Computed values

[DFT-r2SCAN] TiPd6Hg (P4/mmm): Ti 3d PDOS at EF (states/eV/Ti atom) = 0.64, Pd 4d PDOS at EF (states/eV/Pd atom) = 0.66, Hg 5d PDOS at EF (states/eV/Hg atom) = 0.047
[DFT-r2SCAN] MgPd4P2 (Cmmm): Pd 4d PDOS at EF (states/eV/Pd atom) = 0.25, P 3p PDOS at EF (states/eV/P atom) = 0.37
[DFT-r2SCAN] Mg2Ru5AlB2 (P4/mbm): Ru 4d PDOS at EF (states/eV/Ru atom) = 1.19, Al 3p PDOS at EF (states/eV/Al atom) = 0.24, B 2p PDOS at EF (states/eV/B atom) = 0.16
[DFT-r2SCAN] TaAl14 (P42/mnm): Ta 5d PDOS at EF (states/eV/Ta atom) = 0.68, Al 3p PDOS at EF (states/eV/Al atom) = 0.23
[DFT-r2SCAN] PtZr3C (Imma): Zr 4d PDOS at EF (states/eV/Zr atom) = 0.47, Pt 5d PDOS at EF (states/eV/Pt atom) = 0.13, C 2p PDOS at EF (states/eV/C atom) = 0.038
[r2SCAN+rVV10] La4SnSbSe2 (P2/m): La 5d PDOS at EF (states/eV/La atom) = 0.43, La 4f PDOS at EF (states/eV/La atom) = 0.073, Sn 5s PDOS at EF (states/eV/Sn atom) = 0.001, Sn 5p PDOS at EF (states/eV/Sn atom) = 0.17, Sb 5s PDOS at EF (states/eV/Sb atom) = 0.001, Sb 5p PDOS at EF (states/eV/Sb atom) = 0.074
[DFT-r2SCAN] CaYMg17 (R3m): Ca 3d PDOS at EF (states/eV/Ca atom) = 0.85, Y 4d PDOS at EF (states/eV/Y atom) = 1.37
[DFT-r2SCAN] PdLa2P2 (P63/mmc): La 5d PDOS at EF (states/eV/La atom) = 0.35, La 4f PDOS at EF (states/eV/La atom) = 0.025, Pd 4d PDOS at EF (states/eV/Pd atom) = 0.12, P 3p PDOS at EF (states/eV/P atom) = 0.085
[DFT-r2SCAN] ZnFeSc (Imma): Sc 3d PDOS at EF (states/eV/Sc atom) = 0.71, Fe 3d PDOS at EF (states/eV/Fe atom) = 0.72, Zn 3d PDOS at EF (states/eV/Zn atom) = 0.015
[DFT-r2SCAN] LaFe4Si4 (I4/m): La 5d PDOS at EF (states/eV/La atom) = 0.44, La 4f PDOS at EF (states/eV/La atom) = 0.15, Fe 3d PDOS at EF (states/eV/Fe atom) = 1.01, Si 3p PDOS at EF (states/eV/Si atom) = 0.18
[DFT-r2SCAN] Ti4RhIn3 (P4/mmm): Ti 3d PDOS at EF (states/eV/Ti atom) = 1.29, Rh 4d PDOS at EF (states/eV/Rh atom) = 0.40, In 5s PDOS at EF (states/eV/In atom) = 0.022, In 5p PDOS at EF (states/eV/In atom) = 0.11
[DFT-r2SCAN] ScSi2 (I41/amd): Sc 3d PDOS at EF (states/eV/Sc atom) = 0.59, Si 3p PDOS at EF (states/eV/Si atom) = 0.26
[DFT-r2SCAN] Al11CoY (C2/m): Y 4d PDOS at EF (states/eV/Y atom) = 0.62, Co 3d PDOS at EF (states/eV/Co atom) = 0.83, Al 3p PDOS at EF (states/eV/Al atom) = 0.23
[DFT-r2SCAN] Mg2Pd3 (P4/mmm): Pd 4d PDOS at EF (states/eV/Pd atom) = 0.25
[DFT-r2SCAN] Ga9InZn2 (P6/mmm): Zn 3d PDOS at EF (states/eV/Zn atom) = 0.018, In 5s PDOS at EF (states/eV/In atom) = 0.12, In 5p PDOS at EF (states/eV/In atom) = 0.32, Ga 4s PDOS at EF (states/eV/Ga atom) = 0.11, Ga 4p PDOS at EF (states/eV/Ga atom) = 0.28
[r2SCAN+rVV10] ScY2LaTe4 (P2/m): La 5d PDOS at EF (states/eV/La atom) = 0.83, La 4f PDOS at EF (states/eV/La atom) = 0.24, Y 4d PDOS at EF (states/eV/Y atom) = 0.89, Sc 3d PDOS at EF (states/eV/Sc atom) = 1.66, Te 5s PDOS at EF (states/eV/Te atom) = 0.008, Te 5p PDOS at EF (states/eV/Te atom) = 0.076
[DFT-r2SCAN] PtCaGeSi2 (I4mm): Ca 3d PDOS at EF (states/eV/Ca atom) = 0.14, Pt 5d PDOS at EF (states/eV/Pt atom) = 0.17, Ge 4s PDOS at EF (states/eV/Ge atom) = 0.015, Ge 4p PDOS at EF (states/eV/Ge atom) = 0.28, Si 3p PDOS at EF (states/eV/Si atom) = 0.24
[DFT-r2SCAN] Au2Ga3Al (P-4m2): Au 5d PDOS at EF (states/eV/Au atom) = 0.066, Ga 4s PDOS at EF (states/eV/Ga atom) = 0.091, Ga 4p PDOS at EF (states/eV/Ga atom) = 0.31, Al 3p PDOS at EF (states/eV/Al atom) = 0.26
[DFT-r2SCAN] SnInIrCa (C2/m): Ca 3d PDOS at EF (states/eV/Ca atom) = 0.26, Ir 5d PDOS at EF (states/eV/Ir atom) = 0.44, In 5s PDOS at EF (states/eV/In atom) = 0.036, In 5p PDOS at EF (states/eV/In atom) = 0.36, Sn 5s PDOS at EF (states/eV/Sn atom) = 0.036, Sn 5p PDOS at EF (states/eV/Sn atom) = 0.36
[DFT-r2SCAN] MgZr2 (I4/mmm): Zr 4d PDOS at EF (states/eV/Zr atom) = 0.84
[r2SCAN+rVV10] Au2BaAsSe4 (I222): Ba 5d PDOS at EF (states/eV/Ba atom) = 0.13, Au 5d PDOS at EF (states/eV/Au atom) = 0.11, As 4s PDOS at EF (states/eV/As atom) = 0.51, As 4p PDOS at EF (states/eV/As atom) = 0.039, Se 4p PDOS at EF (states/eV/Se atom) = 0.58
[DFT-r2SCAN] ZnCu5 (P-62m): Cu 3d PDOS at EF (states/eV/Cu atom) = 0.088, Zn 3d PDOS at EF (states/eV/Zn atom) = 0.008
[r2SCAN+rVV10] Ag2PoSe3 (C2/c): Ag 4d PDOS at EF (states/eV/Ag atom) = 0.061, Po 6p PDOS at EF (states/eV/Po atom) = 0.20, Se 4p PDOS at EF (states/eV/Se atom) = 0.15
[DFT-r2SCAN] ZnNi3Ce2Si4 (P-4m2): Ce 5d PDOS at EF (states/eV/Ce atom) = 0.40, Ce 4f PDOS at EF (states/eV/Ce atom) = 1.87, Ni 3d PDOS at EF (states/eV/Ni atom) = 0.36, Zn 3d PDOS at EF (states/eV/Zn atom) = 0.018, Si 3p PDOS at EF (states/eV/Si atom) = 0.21